Calculations on monoclinic C10H8I2N2Pd (C2/c) with r²SCAN+rVV10 yield a unit cell volume (Z = 4) of 1155 Å³.
Calculations on cubic LiBC4N4 (LiTCB) (P-43m) with hybrid DFT (HSE06) yield a unit cell volume (Z = 1) of 166.6 Å³.
With SevenNet-0 (machine-learned potential), we obtain for orthorhombic LiHS (lithium hydrogen sulfide) (Ama2) a unit cell volume (12 atoms) of 194.0 Å³.
With MS-PBEl, we obtain for rhombohedral Pt3Cd (R-3m) a unit cell volume (hexagonal axes, Z = 3) of 189.2 Å³ and a volume per atom of 15.77 Å³.
Calculations on orthorhombic Y3BiO4Se2 (Amm2) with MACE-MPA-0 (machine-learned potential) yield a unit cell volume of 365.1 Å³, a number of atoms in the cell of 20 and a volume per atom of 18.25 Å³.
With WC, we obtain for trigonal Ga2AlPAs2 (P3m1) a unit cell volume of 131.5 Å³ and a number of formula units Z of 1.
Calculations on orthorhombic RuNiCu (Imm2) with MACE-MPA-0 (machine-learned potential) yield a unit cell volume of 74.06 Å³ and a number of atoms in the cell of 6.
Calculations on Fe3Ni3Sb4 (P-4m2) with r²SCAN+rVV10 yield a unit cell volume (10 atoms) of 171.7 Å³.
With DFT (r2SCAN), we obtain for cubic K2NaRhF6 (Fm-3m) a unit cell volume (Z = 4) of 578.4 Å³.
With hybrid DFT (HSE06), we obtain for tetragonal BaSrScNbO6 (I-4) a unit cell volume of 269.4 Å³, a number of atoms in the cell of 20 and a volume per atom of 13.47 Å³.
Calculations on K4Ge(P2S6)2 (C2/c) with DFT (PBEsol) yield a unit cell volume of 2155 Å³ and a number of atoms in the cell of 84.
With EAM (force field), we obtain for tetragonal Ta4Co5 (I4/mmm) a unit cell volume of 242.1 Å³ and a number of atoms in the cell of 18.
With SevenNet-l3i5 (machine-learned potential), we obtain for CuAl2-type Ta2Ni (I4/mcm) a unit cell volume (Z = 4) of 188.9 Å³.
Calculations on rhombohedral Sn3GeSi10 (R3m) with PET-MAD-S 1.6 (machine-learned potential) yield a unit cell volume (hexagonal axes) of 976.7 Å³ and a number of atoms in the cell of 42.
Calculations on tetragonal Al2AsP (P-4m2) with DFT (LDA) yield a unit cell volume (4 atoms) of 84.68 Å³.
With hybrid DFT (HSE06), we obtain for triclinic NiTi7V7O24(PO4) (P1) a unit cell volume of 528.4 Å³ and a number of atoms in the cell of 44.